First-principles data

SrIn2F6 (space group C2/c) by r²SCAN -> effective mass of holes at 6° to the c-axis 1.6 m_e, m*h,b 16 m_e, mh at 6° to the (100) plane normal 23 m_e
MgSiAsP (space group I212121) by r²SCAN -> hole effective mass along c 0.35 m_e, hole effective mass along the a axis 0.61 m_e, m*h,b 0.63 m_e
Rb2Li2GeO4 (space group P-1) by r²SCAN -> hole effective mass at 22° from [11−1] 2.7 m_e, hole effective mass at 10° from [1−11] 6.5 m_e
ordered CeBr2.5Cl0.5 (space group Pm) by r2SCAN+U -> m*h,b 11 m_e
Na2BiPaO6 (space group R3) by r²SCAN -> mh* (ab plane) 1.1 m_e, hole effective mass along c 1.1 m_e
CeBr3 (space group P63/m) by r2SCAN+U -> hole effective mass along c 9.9 m_e
Tm4N2S3 (space group C2/m) by r²SCAN -> hole effective mass at 9° from the normal to the ab plane 0.32 m_e, m*h,b 1.2 m_e, hole mass 9° off the a-axis 3.6 m_e
V2MoO8 (space group C2/m) by r²SCAN -> hole effective mass along c 1.0 m_e, m*h,b 6.1 m_e
CsRbGd2Te4 (space group P-6m2) by r2SCAN+rVV10 -> mh* (ab plane) 0.50 m_e
C19H18N2 (space group P-1) by r2SCAN+rVV10 -> hole effective mass at 24° from [01−1] 1.4 m_e, hole effective mass at 18° from [10−1] 6.9 m_e, hole effective mass at 13° from [111] 42 m_e
LiRhZrO4 (space group Imma) by r²SCAN -> hole effective mass along the a axis 1.4 m_e, hole effective mass along c 1.7 m_e, m*h,b 3.6 m_e
TlZn2F5 (space group Cmcm) by r²SCAN -> hole effective mass along the a axis 1.5 m_e, hole effective mass along c 4.1 m_e, m*h,b 14 m_e
Rb2HgFeBr6 (space group C2/m) by r2SCAN+U+rVV10 -> hole effective mass at 6° from the normal to the ab plane 0.59 m_e, hole mass 6° off the a-axis 1.2 m_e, m*h,b 13 m_e
BiIn3S6 (space group P21/m) by r2SCAN+rVV10 -> hole effective mass at 5° from the normal to the ab plane 1.6 m_e, m*h,b 2.5 m_e, hole mass 5° off the a-axis 2.6 m_e
K2Mg3S4 (space group P2/c) by r2SCAN+rVV10 -> hole effective mass along a* 0.85 m_e, m*h,b 2.8 m_e, hole effective mass along c 3.2 m_e
RbAg2VBr6 (space group P1) by r2SCAN+U+rVV10 -> effective mass of holes at 3° to the c-axis 0.73 m_e, hole effective mass at 2° from [1−10] 1.3 m_e, hole effective mass at 11° from [11−1] 9.5 m_e
LiTl2GaI4 (space group P2/m) by r2SCAN+rVV10 -> m*h,b 0.27 m_e, effective mass of holes at 9° to the c-axis 0.33 m_e, mh at 9° to the (100) plane normal 0.43 m_e
SrCaCuO2Cl2 (space group I4mm) by r²SCAN -> mh* (ab plane) 0.39 m_e
GdCrF6 (space group R-3) by r2SCAN+U -> mh* (ab plane) 24 m_e, hole effective mass along c 17 m_e
CaMn2As2 (space group P-3m1) by r²SCAN -> mh* (ab plane) 0.34 m_e, hole effective mass along c 1.4 m_e
WO2F2 (space group Pmc21) by r2SCAN+rVV10 -> m*h,b 1.0 m_e, hole effective mass along c 1.4 m_e
C14H10BrN3 (space group Cc) by r2SCAN+rVV10 -> hole effective mass along the a axis 1.4 m_e, hole effective mass along c 47 m_e
NiAl2Se4 (space group R-3m) by r2SCAN+rVV10 -> mh* (ab plane) 2.3 m_e, hole effective mass along c 12 m_e
VO2F (space group Pbcm) by r2SCAN+rVV10 -> m*h,b 1.4 m_e, hole effective mass along the a axis 7.2 m_e, hole effective mass along c 8.3 m_e